crystal & symmetry & functional & result \\
\hline
ordered Zr$_{0.5}$Ti$_{0.5}$V$_2$ & F-43m, no. 216 & HSE06 & volume of the unit cell (24 atoms) 368.3 Å³ \\
As$_2$Te$_2$O & R3m, no. 160 & SevenNet-l3i5+D3(BJ) (machine-learned potential) & volume of the conventional unit cell (hexagonal axes, Z = 3) 309.4 Å³; volume per atom 20.63 Å³ \\
LaCrCo$_8$Si$_4$ & I4/mcm, no. 140 & r2SCAN & unit cell volume 700.6 Å³; number of atoms in the cell 56 \\
RbLiCuBr$_4$ & P-1, no. 2 & r2SCAN+U+rVV10 & cell volume (14 atoms) 405.4 Å³; volume per atom 28.96 Å³ \\
TaCoAl & Imma & PBEsol & unit cell volume 162.4 Å³; number of formula units Z 4 \\
TiZr$_3$O$_8$ & Pmmm, no. 47 & PBEsol & unit cell volume 124.9 Å³; number of formula units Z 1 \\
Li$_2$DyYS$_4$ & P2/m, no. 10 & r2SCAN & unit cell volume 163.1 Å³; number of atoms in the cell 8 \\
Si & - & optB88-vdW & conventional cell volume (8 atoms) 163.5 Å³ \\
Cr$_3$B$_4$ & Immm, no. 71 & PBEsol & volume of the conventional unit cell (Z = 2) 108.9 Å³ \\
half-Heusler TiNiSb & - & r2SCAN & cell volume V 206.8 Å³; number of formula units Z 4 \\
Th$_3$Si$_2$ & P4/mbm, no. 127 & revTPSS & volume of the unit cell (Z = 2) 250.1 Å³; volume per atom 25.01 Å³ \\
YNi$_2$F$_7$ & P2$_1$, no. 4 & r2SCAN+U & cell volume V 933.6 Å³; number of formula units Z 8; volume per atom 11.67 Å³ \\
NiGeAsO$_6$ & P-31c, no. 163 & r2SCAN+U & unit cell volume 174.4 Å³; number of formula units Z 2 \\
Hf$_3$RuRh$_2$ & P4/mmm, no. 123 & r2SCAN & unit cell volume 102.0 Å³; number of atoms in the cell 6 \\
CrMnV$_2$O$_8$ & C2/m, no. 12 & MACE-MPA-0 (machine-learned potential) & cell volume V 303.6 Å³; number of formula units Z 2; volume per atom 12.65 Å³ \\
NaLiPo$_2$Se$_2$S$_2$ & F222, no. 22 & PBEsol & cell volume 772.2 Å³; number of formula units Z 4 \\
Y$_4$AuZn$_2$Al & R-3m, no. 166 & PET-OMat-S (machine-learned potential) & unit cell volume (hexagonal axes) 556.4 Å³; number of formula units Z 3 \\
Mg$_2$LiGe & F-43m, no. 216 & r2SCAN & unit-cell volume (Z = 4) 296.1 Å³ \\
BaPdAg$_2$ & R-3m, no. 166 & r2SCAN & volume of the conventional unit cell (hexagonal axes) 312.5 Å³; number of formula units Z 3; volume per atom 26.04 Å³ \\
Rh$_4$Ti$_3$Al & Im-3m, no. 229 & LAK & unit cell volume 239.3 Å³; number of atoms in the cell 16 \\
LuTaS$_4$ & C2/c, no. 15 & optB88-vdW & unit cell volume (Z = 4) 502.5 Å³ \\
Li$_6$B$_3$Sb & C2/m, no. 12 & r2SCAN & volume of the conventional unit cell (20 atoms) 279.0 Å³ \\
MgGeI$_4$ & C2/m, no. 12 & r2SCAN+rVV10 & unit cell volume (12 atoms) 420.0 Å³; volume per atom 35.00 Å³ \\
LiYSiO$_4$ & P2$_1$/c, no. 14 & HSE06 & volume of the unit cell 331.0 Å³; number of formula units Z 4 \\